Calculated properties

crystal  space group  method  result
C12H12N2O6  P-1  r²SCAN+rVV10 shifted to the HSE06 gap  refractive index n at 29° from [100] (λ = 589 nm) 1.49; refractive index for 589 nm light polarised at an angle of 28° to the b-axis 1.86; 589 nm refractive index for polarization 30° off the c-axis 1.98
SrCuZnF6  C2  r²SCAN shifted to the HSE06 gap  589 nm refractive index for polarization 51° off the c-axis 1.43; refractive index for 589 nm light polarised at an angle of 5° to the b-axis 1.47; refractive index n at 27° from [100] (λ = 589 nm) 1.47
KTlMg2F6  P4/mmm  r²SCAN shifted to the HSE06 gap  ordinary refractive index at 589 nm 1.63; real part of the refractive index for E ∥ c at 589 nm 1.62
W3MoTe4Se4  P3m1  r²SCAN+rVV10 shifted to the HSE06 gap  ordinary refractive index at 589 nm 4.67; real part of the refractive index for E ∥ c at 589 nm 3.71
W2(PO4)3  R-3  r²SCAN+U shifted to the HSE06 gap  ordinary refractive index at 589 nm 1.95; real part of the refractive index for E ∥ c at 589 nm 2.01
BeGa2I4  Cm  r²SCAN+rVV10 shifted to the HSE06 gap  n(589 nm, E ⊥ ab) 2.49; b-axis refractive index at 589 nm 2.56; refractive index for 589 nm light polarised parallel to the a-axis 2.66
NaBiCl4 (sodium tetrachlorobismuthate)  C2/c  r²SCAN shifted to the HSE06 gap + spin-orbit coupling  refractive index for 589 nm light polarised parallel to the a-axis 1.98; b-axis refractive index at 589 nm 2.00; n(589 nm, E ⊥ ab) 2.02
LiCrAmF6  P21/c  r²SCAN+U shifted to the HSE06 gap  refractive index n at 43° from [100] (λ = 589 nm) 0.90; b-axis refractive index at 589 nm 1.35; 589 nm refractive index for polarization 40° off the c-axis 1.37
C22H32N2O5  P1  r²SCAN+rVV10 shifted to the HSE06 gap  589 nm refractive index for polarization 22° off the c-axis 1.56; refractive index n at 43° from [100] (λ = 589 nm) 1.66; refractive index for 589 nm light polarised at an angle of 20° to the b-axis 1.70
Pb2CdUO8  Cmmm  r²SCAN shifted to the HSE06 gap  refractive index for 589 nm light polarised parallel to the a-axis 2.33; b-axis refractive index at 589 nm 2.25; real part of the refractive index for E ∥ c at 589 nm 2.43
CaLaFeTiO6  Pc  r²SCAN+U shifted to the HSE06 gap  589 nm refractive index for polarization 45° off the c-axis 2.29; b-axis refractive index at 589 nm 2.30; refractive index n at 10° from [100] (λ = 589 nm) 2.31
C11H15N3O3S  P-1  r²SCAN+rVV10 shifted to the HSE06 gap  589 nm refractive index for polarization 25° off the c-axis 1.65; refractive index n at 54° from [100] (λ = 589 nm) 1.78; refractive index n at 44° from [100] (λ = 589 nm) 2.05